DFT results

formula	symmetry	functional	states at the Fermi level per eV per atom of its element (Sc 3d)	states at the Fermi level per eV per atom of its element (Ru 4d)	states at the Fermi level per eV per atom of its element (Ag 4d)
Sc3Ru2Ag	P4/mmm	r²SCAN	0.46	0.25	0.060